Computed values

## BGGSe (space group C2/c)
r2SCAN+rVV10 results
convex hull distance ΔE_hull: 98 meV/atom
cohesive energy: 3.75 eV/atom
theoretical density: 4.63 g/cc
observed: BaGa2GeSe6 (trigonal, R3): density 5.201 g/cm³ (calculated from lattice parameters, X-ray)

## SrGeTeO6 (space group P312)
r2SCAN meta-GGA results
convex hull distance ΔE_hull: 0.0 meV/atom
cohesive energy: 4.75 eV/atom
theoretical density: 5.24 g/cc
ΔE_f with SOC: -1.964 eV/atom

## DyCu(TeO3)2Cl (space group P21/c)
r2SCAN+U results
remark: 4f levels left out
convex hull distance ΔE_hull: 0.0 meV/atom
theoretical density: 5.59 g/cc
total magnetic moment without the 4f contribution: 0.00 μB per formula unit

## Rb2CaCdCl6 (space group Fm-3m)
r2SCAN+rVV10 results
convex hull distance ΔE_hull: 24 meV/atom
cohesive energy: 3.52 eV/atom
theoretical density: 3.07 g/cc

## Mg(IO3)Cl (space group Cmce)
r2SCAN+rVV10 results
convex hull distance ΔE_hull: 0.0 meV/atom
cohesive energy: 3.56 eV/atom
theoretical density: 4.27 g/cc
ΔE_f with SOC: -1.357 eV/atom

## Na5AmTaP4 (space group Cc)
r2SCAN meta-GGA results
convex hull distance ΔE_hull: 19 meV/atom
cohesive energy: 3.40 eV/atom
theoretical density: 4.11 g/cc
ΔE_f with SOC: -0.748 eV/atom

## Rb2CuCo3F12 (space group P-1)
r2SCAN+U results
convex hull distance ΔE_hull: 10 meV/atom
theoretical density: 3.94 g/cc

## Cs6H3Br2Cl (space group C2/m)
r2SCAN+rVV10 results
convex hull distance ΔE_hull: 38 meV/atom
cohesive energy: 2.52 eV/atom
theoretical density: 3.62 g/cc